DFT results

When ZrNb₂CN₂ [I4/mmm, #139] is calculated with MACE-MPA-0 (machine-learned potential), the cell volume V is 139.8 Å³ and the number of formula units Z is 2.
When BN [P6̄m2, #187] is calculated with LDA, the cell volume V is 34.86 Å³ and the number of atoms in the cell is 4.
We ran PBEsol on Cs₂HfCl₄Br₂ [C2/m, #12] and found that its cell volume V (18 atoms) is 571.7 Å³.
We ran MS2 on C14 YOs₂ [P6₃/mmc, #194] and found that its cell volume V (12 atoms) is 211.1 Å³.
We ran PET-OMat-S (machine-learned potential) on DyWO₄ [Cmmm, #65] and found that its cell volume V is 162.9 Å³ and its number of atoms in the cell is 12.
We ran r2SCAN+rVV10 on SrMn₂Sb₂ [P3̄m1, #164] and found that its cell volume V is 138.9 Å³, its number of formula units Z is 1 and its volume per atom is 27.79 Å³.
When V5Re2B8 [Immm] is calculated with PBE, the cell volume V is 272.7 Å³ and the number of atoms in the cell is 30.
We ran r2SCAN on SrMg₅Te₂Se₄ [C2, #5] and found that its cell volume V is 579.2 Å³ and its number of atoms in the cell is 24.
When Ge [Pbam, #55] is calculated with Tersoff (force field), the cell volume V (16 atoms) is 382.2 Å³.
We ran r2SCAN+rVV10 on Ag2MoCl6 [R-3] and found that its cell volume V (hexagonal axes) is 612.9 Å³, its number of atoms in the cell is 27 and its volume per atom is 22.70 Å³.
When In4AlAs2Sb3 [Cm] is calculated with PET-MAD-S 1.6 (machine-learned potential), the cell volume V is 620.8 Å³, the number of formula units Z is 2 and the volume per atom is 31.04 Å³.
We ran optB88-vdW on Li6S2Se [I4/mmm] and found that its cell volume V is 299.7 Å³ and its number of formula units Z is 2.
When CuPt₂NiAl₄ [Cmmm, #65] is calculated with PBEsol, the cell volume V (16 atoms) is 213.2 Å³.
We ran r2SCAN on Sr₁₈NiTi₈O₃₆ [C2/m, #12] and found that its cell volume V is 1696 Å³ and its number of formula units Z is 2.
We ran r2SCAN on Sc₃Ag₃MnSe₈ [R3̄m, #166] and found that its cell volume V (hexagonal axes) is 1029 Å³ and its number of formula units Z is 3.
When Cr3Si-type Mo₃Be is calculated with r2SCAN, the cell volume V is 112.7 Å³ and the number of formula units Z is 2.